{"formula": "triclinic Co6F7O5", "sg": "P1", "xc": "r2SCAN+U", "E above hull [meV/atom]": 134, "density [g/cm^3]": 5.01}
{"formula": "monoclinic CsO8P2V", "sg": "C2/m", "xc": "r²SCAN", "E above hull [meV/atom]": 43, "cohesive energy (E_coh) [eV/atom]": 5.32, "density [g/cm^3]": 3.35}
{"formula": "tetragonal ordered Sr0.75Ca0.25S", "sg": "P4/mmm", "xc": "r2SCAN+rVV10", "E above hull [meV/atom]": 19, "cohesive energy (E_coh) [eV/atom]": 5.01, "density [g/cm^3]": 3.42}
{"formula": "monoclinic Br5CaMnNa", "sg": "C2/c", "xc": "r2SCAN+U+rVV10", "E above hull [meV/atom]": 75, "density [g/cm^3]": 3.36}
{"formula": "orthorhombic P4S3", "sg": "Pnma", "xc": "r2SCAN+rVV10", "E above hull [meV/atom]": 4, "cohesive energy (E_coh) [eV/atom]": 3.50, "density [g/cm^3]": 2.15, "measured": "P4S3 (phase not stated): density 2.03 g/cm³ (290 K, orthorhombic)"}
{"formula": "triclinic C12H12N4O3", "sg": "P-1", "xc": "r2SCAN+rVV10", "E above hull [meV/atom]": 246, "cohesive energy (E_coh) [eV/atom]": 4.97, "density [g/cm^3]": 1.58}
{"formula": "orthorhombic NaNbO3", "sg": "Pna2_1", "xc": "r²SCAN", "E above hull [meV/atom]": 0.0, "cohesive energy (E_coh) [eV/atom]": 5.95, "density [g/cm^3]": 4.60, "measured": "NaNbO3 (orthorhombic, Pbcm): density 4.55 g/cm³"}
{"formula": "triclinic Cr2Mg2O7", "sg": "P-1", "xc": "r2SCAN+U", "E above hull [meV/atom]": 47, "density [g/cm^3]": 3.36}
{"formula": "triclinic I8RbTl2U", "sg": "P-1", "xc": "r2SCAN+U", "E above hull [meV/atom]": 83, "density [g/cm^3]": 5.05}
{"formula": "monoclinic O6RhSr2Zn", "sg": "P2_1/c", "xc": "r²SCAN", "E above hull [meV/atom]": 0.0, "cohesive energy (E_coh) [eV/atom]": 4.66, "density [g/cm^3]": 5.96}
{"formula": "triclinic KO8P2Ru", "sg": "P-1", "xc": "r²SCAN", "E above hull [meV/atom]": 0.0, "cohesive energy (E_coh) [eV/atom]": 5.05, "density [g/cm^3]": 3.28}
{"formula": "KFe3(SO4)2(OH)6", "sg": "R-3m", "xc": "r2SCAN+U", "E above hull [meV/atom]": 0.0, "density [g/cm^3]": 3.12, "measured": "density 3.09 g/cm³ (jarosite)"}
{"formula": "rhombohedral I6LaNa2Tl", "sg": "R3", "xc": "r2SCAN+rVV10", "E above hull [meV/atom]": 58, "cohesive energy (E_coh) [eV/atom]": 3.15, "density [g/cm^3]": 4.58, "E_form (SOC) [eV/atom]": -1.364}
{"formula": "tetragonal CuF6Mo", "sg": "I4/mmm", "xc": "r2SCAN+U", "E above hull [meV/atom]": 38, "density [g/cm^3]": 3.63}
{"formula": "rhombohedral Cl8CoNa6", "sg": "R-3m", "xc": "r2SCAN+U", "E above hull [meV/atom]": 2, "density [g/cm^3]": 2.32}
{"formula": "triclinic CoO7P2", "sg": "P-1", "xc": "r2SCAN+U", "E above hull [meV/atom]": 112, "density [g/cm^3]": 3.41}